First-principles data

We ran r2SCAN meta-GGA on cubic Ta<sub>2</sub>NbRh in Fm-3m, No. 225 and found that its colour CIELAB (L*) is 87, its colour CIELAB (a*) is -3, its colour CIELAB (b*) is 2 and its colour CIELAB (C*) is 3.

We ran r2SCAN meta-GGA on hexagonal Y<sub>3</sub>PdGa<sub>5</sub> in P-62m, No. 189 and found that its colour CIELAB (L*) is 79, its colour CIELAB (a*) is 0.00, its colour CIELAB (b*) is 1 and its colour CIELAB (C*) is 1.

When monoclinic Pd<sub>5</sub>Pt<sub>2</sub>Au<sub>5</sub> in C2/m, No. 12 is calculated with r2SCAN meta-GGA, the colour CIELAB (L*) is 83, the colour CIELAB (a*) is 1, the colour CIELAB (b*) is 6 and the colour CIELAB (C*) is 6.

We ran r2SCAN meta-GGA on monoclinic Au<sub>3</sub>GaSn in C2/m, No. 12 and found that its colour CIELAB (L*) is 89, its colour CIELAB (a*) is 0.00, its colour CIELAB (b*) is 0.00 and its colour CIELAB (C*) is 0.00.

We ran r2SCAN meta-GGA on monoclinic Mg<sub>2</sub>TaPd<sub>8</sub> in C2/m, No. 12 and found that its colour CIELAB (L*) is 82, its colour CIELAB (a*) is -1, its colour CIELAB (b*) is -2 and its colour CIELAB (C*) is 3.

We ran r2SCAN meta-GGA on triclinic Nb<sub>2</sub>V<sub>5</sub>Mo<sub>4</sub> in P-1, No. 2 and found that its colour CIELAB (L*) is 82, its colour CIELAB (a*) is 0.00, its colour CIELAB (b*) is 3 and its colour CIELAB (C*) is 3.

When orthorhombic Mg<sub>4</sub>In<sub>2</sub>Ga in Immm, No. 71 is calculated with r2SCAN meta-GGA, the colour CIELAB (L*) is 92, the colour CIELAB (a*) is 0.00, the colour CIELAB (b*) is -2 and the colour CIELAB (C*) is 2.

When Y2Mg3Al2 in Cmmm is calculated with r2SCAN meta-GGA, the colour CIELAB (L*) is 84, the colour CIELAB (a*) is -1, the colour CIELAB (b*) is 1 and the colour CIELAB (C*) is 1.

We ran r2SCAN meta-GGA on Pd3AuGa2 in Ibam and found that its colour CIELAB (L*) is 80, its colour CIELAB (a*) is 3, its colour CIELAB (b*) is 6 and its colour CIELAB (C*) is 7.

When BaYbCdSb2 in Cmc21 is calculated with r2SCAN+rVV10, the colour CIELAB (L*) is 70, the colour CIELAB (a*) is -4, the colour CIELAB (b*) is -2 and the colour CIELAB (C*) is 5.

We ran r2SCAN meta-GGA on monoclinic Cu<sub>5</sub>Au<sub>4</sub>Zn in C2/m, No. 12 and found that its colour CIELAB (L*) is 84, its colour CIELAB (a*) is 3, its colour CIELAB (b*) is 13 and its colour CIELAB (C*) is 14.

When rhombohedral Sr<sub>2</sub>Pt<sub>3</sub>Cu in R-3m, No. 166 is calculated with r2SCAN meta-GGA, the colour CIELAB (L*) is 80, the colour CIELAB (a*) is -2, the colour CIELAB (b*) is 5 and the colour CIELAB (C*) is 6.